Crystal, Symmetry, Theory, Remark, Result
trigonal GaCr₃Te₈, P-3m1, r²SCAN+rVV10, -, volume of the conventional unit cell (Z = 1) 316.0 Å³
tetragonal InSb, P4/nmm, BEEF-vdW, -, conventional cell volume (Z = 2) 122.6 Å³; volume per atom 30.64 Å³
cubic CoAsS, P2₁3, DFT-r2SCAN, -, unit cell volume 171.8 Å³; number of formula units Z 4
rhombohedral In₃₁NbSe₃₂, R3m, r²SCAN+rVV10, -, "cell volume V (hexagonal axes, Z = 3) 5593 Å³"
cubic NaMgF₃, Pm-3m, PBEsol+D3, -, cell volume V (Z = 1) 60.40 Å³; volume per atom 12.08 Å³
orthorhombic Ta₃Al, Cmcm, DFT-r2SCAN, -, unit cell volume (16 atoms) 277.4 Å³
orthorhombic Zr₃Rh₂IrBi₃, Imm2, r²SCAN+D4, -, volume of the conventional unit cell (Z = 2) 393.8 Å³
monoclinic Na₂Li₂ZrO₄, C2/m, DFT-r2SCAN, -, unit cell volume 216.7 Å³; number of formula units Z 2; volume per atom 12.04 Å³
tetragonal TaNiAl₂, I4/mmm, MACE-MPA-0 (machine-learned potential), doubtful: it relaxed to a cell whose proportions differ from the given one's by over 8%, unit-cell volume 113.7 Å³; number of atoms in the cell 8
hexagonal Pd₂Co₂GeSi, P-6m2, PET-OMat-S (machine-learned potential), not the ground state, volume of the unit cell 79.34 Å³; number of formula units Z 1
hexagonal ordered Ni₂Ge₀.₅Si₀.₅, P-62m, DFT-r2SCAN, -, conventional cell volume 409.7 Å³; number of atoms in the cell 36
hexagonal Rb₄CuSbBr₃, P-6m2, DFT-PBE, -, unit cell volume (Z = 1) 427.6 Å³
Li2LaIn, Fm-3m, DFT-r2SCAN, -, unit cell volume 360.3 Å³; number of atoms in the cell 16
tetragonal Ba₂Au₃Al₄As, P-4m2, DFT-r2SCAN, -, cell volume (10 atoms) 227.3 Å³
orthorhombic PrScO₃, Pnma, DFT-PBE, -, unit cell volume 267.6 Å³; number of formula units Z 4
cubic RaTe, Fm-3m, DFT-r2SCAN, -, unit cell volume 383.6 Å³; number of atoms in the cell 8
CsCl-type FeCo, -, EAM (force field), -, unit cell volume 22.75 Å³; number of formula units Z 1; volume per atom 11.37 Å³
monoclinic Ti₄Pd₃Al₂, C2/m, DFT-r2SCAN, -, unit cell volume 278.5 Å³; number of formula units Z 2
monoclinic Mg₃Ta₂N₄, Cm, DFT-r2SCAN, -, conventional cell volume 1242 Å³; number of atoms in the cell 108
monoclinic FeSn₁₆(BF₄)₇F₂₈, Cm, r²SCAN+rVV10, -, volume of the conventional unit cell 2442 Å³; number of atoms in the cell 160
BaSc2HfO6, I-42m, DFT-PBEsol, -, unit cell volume 252.7 Å³; number of formula units Z 2
Li4Mg2ON2, R3m, r²SCAN+rVV10, -, "unit cell volume (hexagonal axes, Z = 3) 291.6 Å³"
DyH2Cl, P-3m1, r²SCAN+rVV10, -, unit cell volume 114.2 Å³; number of formula units Z 2; volume per atom 14.28 Å³
rhombohedral Cu₃Te₂, R32, DFT (LDA), -, "unit cell volume (hexagonal axes, Z = 3) 278.0 Å³"
tetragonal ordered PbS₀.₅Se₀.₅, P4/mmm, SCAN, -, conventional cell volume 111.1 Å³; number of atoms in the cell 4
monoclinic Y₄HfZrZn₆, C2/m, vdW-DF-cx, -, cell volume V 483.3 Å³; number of formula units Z 2; volume per atom 20.14 Å³
SrZnGa, P63/mmc, DFT-PBEsol, doubtful: it relaxed to a cell whose proportions differ from the given one's by over 8%, unit cell volume 143.9 Å³; number of formula units Z 2
trigonal KTlCl₂, P-3m1, SevenNet-l3i5 (machine-learned potential), -, conventional cell volume (Z = 1) 136.1 Å³; volume per atom 34.03 Å³
tetragonal CeCdCuO₄, I4mm, DFT-r2SCAN, -, unit-cell volume 175.5 Å³; number of atoms in the cell 14
dolomite-type SrMgC₂O₆, -, MACE-MPA-0 (machine-learned potential), -, "cell volume V (hexagonal axes, 30 atoms) 357.1 Å³"
tetragonal IrSn₄, P4/nbm, PET-OMAD-S (machine-learned potential), -, cell volume 226.4 Å³; number of formula units Z 2
tetragonal NaLi₂KI₄, I-42m, r²SCAN+SOC, -, unit cell volume (16 atoms) 669.3 Å³